Task: estimate the DFT-PBEsol result for NiCuLaGe2 (I-4m2, tetragonal).
Answer: unit cell volume 172.0 Å³, number of formula units Z 2 and volume per atom 17.20 Å³

Q: What does r2SCAN+rVV10 give for orthorhombic perovskite PaNaO3?
A: The unit cell volume (Z = 4) is 285.8 Å³ and the volume per atom is 14.29 Å³.

Q: What does DFT (r2SCAN) give for HfAgZn2 (Immm)?
A: The unit cell volume (Z = 2) is 130.6 Å³.

Task: estimate the PET-OMAD-S (machine-learned potential) result for Ga3N2As (I-4m2, tetragonal).
Answer: unit cell volume 174.5 Å³ and number of formula units Z 2

Task: estimate the DFT-PBE result for Zr2HfCN2 (P3m1, trigonal).
Answer: unit cell volume 73.80 Å³, number of atoms in the cell 6 and volume per atom 12.30 Å³

Task: estimate the RPBE result for zirconium titanate (ZrTiO4) (P21/m, monoclinic) (remark: doubtful: it relaxed to a cell whose proportions differ from the given one's by over 8%).
Answer: unit cell volume (12 atoms) 147.6 Å³

Q: What does DFT (LDA) give for ReZrS4 (P-6m2, hexagonal)?
A: The unit cell volume (Z = 1) is 112.8 Å³ and the volume per atom is 18.81 Å³.

Q: What does DFT-PBEsol give for Y2OH4 (R-3m, rhombohedral)?
A: The unit cell volume (hexagonal axes, Z = 3) is 198.4 Å³ and the volume per atom is 9.447 Å³.

Q: What does DFT-PBE give for Co2FeS4 (C2/m, monoclinic)?
A: The unit cell volume is 196.1 Å³, the number of atoms in the cell is 14 and the volume per atom is 14.01 Å³.

Task: estimate the r2SCAN+rVV10 result for VNp2Cs2Se6 (C2/m, monoclinic).
Answer: unit cell volume 717.9 Å³ and number of formula units Z 2

Task: estimate the DFT (r2SCAN) result for BeBaH4 (Pnma, orthorhombic).
Answer: unit cell volume 300.5 Å³, number of formula units Z 4 and volume per atom 12.52 Å³

Task: estimate the optB88-vdW result for Heusler SnAg2Li.
Answer: unit cell volume (Z = 4) 297.3 Å³ and volume per atom 18.58 Å³

Q: What does DFT-PBE give for W2GeSiO8 (Cmm2, orthorhombic) (remark: doubtful: this method may have relaxed the cell to another structure than the given one)?
A: The unit cell volume is 261.5 Å³, the number of atoms in the cell is 24 and the volume per atom is 10.90 Å³.

Q: What does DFT (r2SCAN) give for LiNi2Si2 (P4/nmm)?
A: The unit cell volume (Z = 2) is 132.4 Å³.

Task: estimate the hybrid DFT (HSE06) result for Mg4CdO5 (I4/m).
Answer: unit cell volume (20 atoms) 203.0 Å³

Q: What does DFT (r2SCAN) give for Ru2NiTa3 (Cmmm, orthorhombic)?
A: The unit cell volume (24 atoms) is 365.5 Å³.

Task: estimate the SCAN+rVV10 result for AlRbF2Cl2 (P4/mmm, tetragonal).
Answer: unit cell volume (Z = 1) 112.6 Å³ and volume per atom 18.77 Å³

Task: estimate the DFT (r2SCAN) result for Pt5SiBi (P4/mmm, tetragonal).
Answer: unit cell volume (Z = 1) 117.3 Å³

Task: estimate the DFT-PBEsol result for Au2ScMgSi2 (P-6m2, hexagonal).
Answer: unit cell volume (Z = 1) 103.0 Å³

Task: estimate the DFT (r2SCAN) result for Ca2Ir3ZnSi4 (P-4m2).
Answer: unit cell volume 169.0 Å³ and number of formula units Z 1

Task: estimate the hybrid DFT (HSE06) result for In7AlP8 (F-43m).
Answer: unit cell volume (64 atoms) 1598 Å³ and volume per atom 24.97 Å³

Q: What does DFT-PBEsol give for Ti2CaBaO6 (I-42m, tetragonal)?
A: The unit cell volume is 237.2 Å³ and the number of formula units Z is 2.

Q: What does DFT (r2SCAN) give for Ti4O3N (Pm-3m, cubic)?
A: The unit cell volume is 77.44 Å³ and the number of atoms in the cell is 8.

Task: estimate the r2SCAN+rVV10 result for Bi2MgTe4 (R-3m, rhombohedral).
Answer: unit cell volume (hexagonal axes, 21 atoms) 684.7 Å³